Computed values

hexagonal RuAl₃ [P6₃/mmc, #194] / rSCAN / near-Fermi-level density of states (DOS, window half-width ≈ 0.2 eV) 0.250 states/eV per atom
SnO₂–In₂O₃–Al₂O₃–ZnO glass (39.5 mol% SnO₂, 19 mol% In₂O₃, 17 mol% Al₂O₃, 24.5 mol% ZnO) / r2SCAN+rVV10 (remark: a learned potential made the glass) / average BEC of Al 2.81 e / average BEC of In 3.28 e / average BEC of O -2.04 e / average BEC of Sn 3.99 e / average BEC of Zn 2.14 e
Li4CaB10O16(OH)4 [Pnc2], Be on B's site, site 4c at 0.18 0.23 0.75, in the growth that favours it most / r2SCAN with HSE06 band edges / formation energy for EF in the middle of the band gap 0.40 eV
B2 iron monosilicide, +0.5% biaxial strain in the (111) plane / HSE06 hybrid DFT / ΔE vs. the undeformed cell 0.578 meV atom⁻¹ / average in-plane stress (σxx + σyy)/2 (tensile > 0) 1.829 GPa
tetragonal La₄InTe₃ [I4/mmm, #139], Zn incorporated on the In sublattice, 1 in 4 / r2SCAN meta-GGA / near-Fermi-level density of states (DOS, window half-width ≈ 0.4 eV) 0.508 states/eV per atom
rhombohedral HfZr₃N₄ [R3̄m, #166] / r2SCAN meta-GGA / interband imaginary permittivity ε″ at 3 eV 0.65 / interband imaginary permittivity ε″ at 5 eV 3.3
pyrochlore bismuth ruthenium oxide / r2SCAN meta-GGA / maximum sphere-projected spin moment 0.97 μ_B / mean spin-splitting energy over the uppermost 1 eV of the occupied bands 0.148 eV / mean spin splitting ⟨ΔEs⟩ of the empty bands (lowest 1 eV) 0.18 eV / largest transport spin polarization 32 % / ΔE (lowest non-altermagnetic order minus lowest altermagnetic order) 8.7 meV per magnetic atom
monoclinic Rb₂Ge₃P₃ [C2/m, #12] / r2SCAN+rVV10 / V/N 26.9 Å3/atom